{"formula": "ZrSi₂S₆", "sg": "#14", "xc": "r2SCAN+D4", "volume of the unit cell [Å³]": 1675, "number of formula units Z": 8}
{"formula": "Zr2TiV3O2", "sg": "Imm2", "xc": "DFT-HSE06", "volume of the unit cell (Z = 2) [Å³]": 214.8}
{"formula": "La₂MnFe₂", "sg": "#12", "xc": "DFT-r2SCAN", "volume of the unit cell [Å³]": 224.0, "number of atoms in the cell": 10}
{"formula": "Ta5Si2B", "sg": "Ima2", "xc": "DFT-PBE", "volume of the unit cell (Z = 4) [Å³]": 482.2}
{"formula": "MgZnRb₂F₆", "sg": "#225", "xc": "DFT-HSE06", "volume of the unit cell [Å³]": 556.8, "number of atoms in the cell": 40, "volume per atom [Å³]": 13.92}
{"formula": "alpha-V2O5", "sg": "Pmmn", "xc": "DFT-r2SCAN", "volume of the unit cell (14 atoms) [Å³]": 175.7}
{"formula": "β-Mn₂V₂O₇", "sg": "#12", "xc": "r2SCAN+U", "volume of the unit cell (22 atoms) [Å³]": 279.6, "volume per atom [Å³]": 12.71}
{"formula": "Fe5Ga2Ge", "sg": "I4/mmm", "xc": "MACE-MPA-0 (machine-learned potential)", "volume of the unit cell (16 atoms) [Å³]": 197.5}
{"formula": "Tl2PbNpCl8", "sg": "P2/m", "xc": "r2SCAN+U", "volume of the unit cell [Å³]": 419.5, "number of formula units Z": 1}
{"formula": "Bi₂GeO₅", "sg": "#36", "xc": "DFT-HSE06", "volume of the unit cell (32 atoms) [Å³]": 475.8}
{"formula": "InGa2Al3P6", "sg": "Pm", "xc": "DFT-PBEsol", "volume of the unit cell [Å³]": 252.9, "number of formula units Z": 1}
{"formula": "Ag₂S", "sg": "#224", "xc": "WC", "volume of the unit cell (6 atoms) [Å³]": 152.4, "volume per atom [Å³]": 25.40}
{"formula": "Pb₂ZrRuO₆", "sg": "#123", "xc": "DFT-PBE", "volume of the unit cell (Z = 1) [Å³]": 137.1}
{"formula": "K₃CrPu₃S₈", "sg": "#166", "xc": "r2SCAN+rVV10", "volume of the unit cell (hexagonal axes) [Å³]": 1199, "number of formula units Z": 3, "volume per atom [Å³]": 26.64}
{"formula": "PbF₂", "sg": "#63", "xc": "DFT-PBE", "volume of the unit cell (12 atoms) [Å³]": 211.1, "volume per atom [Å³]": 17.59}
{"formula": "Bi₃FeO₆", "sg": "#36", "xc": "r2SCAN+U", "volume of the unit cell [Å³]": 617.2, "number of formula units Z": 4}
{"formula": "ZnGa₂SiN₄", "sg": "#121", "xc": "DFT-r2SCAN", "volume of the unit cell [Å³]": 172.5, "number of atoms in the cell": 16}
{"formula": "MnSnAl", "sg": "#131", "xc": "DFT-HSE06", "remark": "doubtful", "volume of the unit cell (Z = 2) [Å³]": 125.7}
{"formula": "TaFeBi", "sg": "#216", "xc": "MACE-MPA-0 (machine-learned potential)", "volume of the unit cell [Å³]": 215.0, "number of formula units Z": 4}
{"formula": "CsTcCl₆", "sg": "#166", "xc": "DFT-PBEsol", "volume of the unit cell (hexagonal axes, Z = 3) [Å³]": 681.3}
{"formula": "ordered CdS₀.₅Te₀.₅", "sg": "#156", "xc": "Stillinger-Weber (force field)", "volume of the unit cell [Å³]": 233.0, "number of atoms in the cell": 8, "volume per atom [Å³]": 29.13}
{"formula": "NbV4Co5", "sg": "P4/mmm", "xc": "DFT-r2SCAN", "volume of the unit cell [Å³]": 119.2, "number of atoms in the cell": 10, "volume per atom [Å³]": 11.92}
{"formula": "BaCuAlH₆", "sg": "#216", "xc": "DFT-PBEsol", "volume of the unit cell (Z = 4) [Å³]": 410.1}
{"formula": "defect chalcopyrite CdAl2Te4", "sg": "I-4", "xc": "MACE-MPA-0 (machine-learned potential)", "volume of the unit cell [Å³]": 477.4, "number of atoms in the cell": 14}